Calculated properties

When PrNi12B6 (space group Cmc21) is calculated with r2SCAN, the ρ$_{calc}$ is 7.88 g/cm3, the E$_{hull}$ (compound itself excluded from the hull) is -73 meV per atom and the N(E$_F$) is 0.45 per eV per atom.

We ran r²SCAN+rVV10 on Y6MgSe8 (space group Fm-3m) and found that its unscreened Drude plasma frequency ħω_p is 4.54 eV, its lowest plasmon energy is 1.99 eV, its transparency window width above the plasmon energy is 0.00 eV, its localized surface plasmon resonance quality factor −ε$_1$/ε$_2$ at 633 nm is 0.12, its percentage of solar radiation absorbed by an opaque slab is 56 % and its visible light transmittance of a 10 nm film is 85 %.

We ran r2SCAN on BeCd2HgSe4 (space group Pmm2) and found that its calculated direct band gap is 0.841 eV.

We ran r²SCAN+rVV10 with HSE06 band edges on a vacancy on the Cl sublattice (V$_\text{Cl}$) in Pb(OH)Cl (space group C2/m) (under the most favorable growth conditions for the defect) and found that its formation energy E$_f$ of the defect with charge +1 for a Fermi level at the top of the valence band is -1.35 eV, its formation energy E$_f$ of the defect with charge 0 for a Fermi level at the top of the valence band is 1.50 eV and its formation energy E$_f$ of the defect with charge -1 for a Fermi level at the top of the valence band is 5.04 eV.

We ran r²SCAN+rVV10 and r²SCAN on Ag$_2$HgSiSe$_3$S (space group Cm) and found that its elastic stiffness C44 is 14.5 GPa, its elastic stiffness C55 is 18.0 GPa, its elastic stiffness C66 is 7.6 GPa, its elastic stiffness C15 is 2.2 GPa, its elastic stiffness C25 is 3.0 GPa and its elastic stiffness C35 is 2.4 GPa.

When YPd$_6$Cu$_6$ (space group Immm) is calculated with r2SCAN, the unscreened Drude plasma frequency ħω_p is 4.47 eV, the minimum unscreened ħω_p over polarizations is 4.07 eV, the lowest plasmon energy is 7.94 eV, the localized surface plasmon resonance quality factor −ε$_1$/ε$_2$ at 633 nm is 0.28, the percentage of solar radiation absorbed by an opaque slab is 37 % and the visible light transmittance of a 10 nm film is 25 %.

When LiSnBi$_2$Sb (space group R$\bar{3}$m) is calculated with r²SCAN, intrinsic part, bands filled at 300 K, the σ$_{SH}$ (r2SCAN) is 313 ħ/e S/cm and the r2SCAN spin Hall conductivity with spin polarization parallel to the spin current is 126 ħ/e S/cm.

When ScTi$_5$Ir$_6$ (space group Immm) is calculated with r2SCAN, the elastic stiffness C44 is 81.5 GPa, the elastic stiffness C55 is 140 GPa and the elastic stiffness C66 is 69.4 GPa.

When Rb$_5$AuO$_2$Te (space group P4/mmm) is calculated with r²SCAN+rVV10, the first-order pressure coefficient of the electronic gap is -16.7 meV/GPa, the calculated derivative of the band gap with respect to ln V is 0.40 eV, the calculated hydrostatic deformation potential of the lowest direct gap (dE/d ln V) is 0.25 eV and the bulk modulus of elasticity is 23.8 GPa.

We ran r²SCAN+U and HSE06 on CaFe$_2$F$_{10}$ (space group Pc) (remark: signs depend on the cell's orientation) and found that its piezoelectric constant e$_{31}$ is -0.14 C m⁻², its piezoelectric constant e$_{32}$ is -0.13 C m⁻², its piezoelectric constant e$_{33}$ is -0.13 C m⁻² and its piezoelectric constant e$_{35}$ is -0.05 C m⁻².

We ran r2SCAN on La3Zn2In (space group Cmmm) and found that its lightness (L*) is 82, its color coordinate a* is -3, its b* is 1 and its colour coordinate C* (CIELAB) is 3.

We ran TASK on Ti2Sn3O10 (space group P-421m) and found that its calculated offset of the lowest direct gap above the band gap from the TASK meta-GGA is 0.00 eV.

We ran r²SCAN shifted to the HSE06 gap on CsAgO2 (space group Cmcm) and found that its E$_{onset}$ (direct absorption, α = 1/μm) is 3.19 eV, its calculated E$_{onset}$ − E$_g$ is 0.41 eV, its E$_{onset}$ (direct absorption, α = 10/μm) is 3.91 eV, its direct absorption coefficient at 589 nm is 0.00 per μm and its ideal solar cell efficiency η (thickness L = 0.5 μm, direct absorption) is 2.5 %.

We ran PBEsol on the (0 1 0) surface plane of ordered Mg$_{0.5}$Zn$_{0.5}$S (space group Pmc2$_1$) (20.3-Å-thick slab) and found that its E$_{vac}$ − E$_{CBM}$ is 3.6 eV.

When Ce5Am2O13 (space group R3m) is calculated with HSE06, the calculated band-gap energy is 0.0 eV.

We ran r2SCAN on Co₂NiPtN (space group P4/mmm, No. 123) and found that its electric field gradient V$_{zz}$ at Co is -5.39 ×10²¹ V/m², its Co-site field-gradient asymmetry parameter is 0.10, its unsigned quadrupole coupling constant (QCC) of Co is 54.8 MHz, its max. NQR freq. (Co) is 11.7 MHz, its electric field gradient V$_{zz}$ at Ni is 0.89 ×10²¹ V/m² and its Ni-site field-gradient asymmetry parameter is 0.00.

When YNi2Al (space group P63/mmc) is calculated with HSEsol, the near-Fermi-level density of states (DOS, window half-width ≈ 0.2 eV) is 0.468 states/eV per atom.

When Au$_5$Zn$_4$Bi (space group P4/mmm) is calculated with r2SCAN, the imaginary part of the interband dielectric function at 3 eV is 7.2 and the imaginary part of the interband dielectric function at 5 eV is 3.8.

We ran r2SCAN on Mg3Ru2ZnSn3 (space group P-62m) and found that its density of states at the Fermi level with spin-orbit coupling is 0.29 per eV per atom.

We ran r²SCAN+rVV10 on ZnGe$_2$Sb$_2$ (space group C2/m) and found that its average volume per atom is 27 Å³ per atom.

When rock-salt LiF(100) deposited on rhombohedral Ba$_3$As$_2$O$_8$(01$\bar{1}$5) is calculated with r²SCAN+rVV10 with HSE06 band edges, the valence band offset ΔE$_v$ (positive if lower in Ba$_3$As$_2$O$_8$) is -2.19 eV and the conduction band offset ΔE$_c$ (positive if lower in Ba$_3$As$_2$O$_8$) is 3.39 eV.

When PdPtF$_6$ (space group R$\bar{3}$) is calculated with r2SCAN, the vibrational Helmholtz energy A$_{vib}$ at 50 K is 54 meV per atom, the vibrational Helmholtz energy A$_{vib}$ at 100 K is 52 meV per atom, the vibrational Helmholtz energy A$_{vib}$ at 200 K is 39 meV per atom, the vibrational Helmholtz energy A$_{vib}$ at 298 K is 18 meV per atom, the vibrational Helmholtz energy A$_{vib}$ at 600 K is -85 meV per atom and the vibrational Helmholtz energy A$_{vib}$ at 1000 K is -279 meV per atom.

When Sr$_3$Rh$_4$Sn$_4$ (space group I$\bar{4}$3m) is calculated with r2SCAN, the real part of the relative permittivity at 633 nm is 1.3 and the imaginary part of the dielectric function at 633 nm is 12.

When Pt$_3$NiGe$_4$ (space group Pm) is calculated with PBEsol, the average volume per atom is 15 Å³ per atom.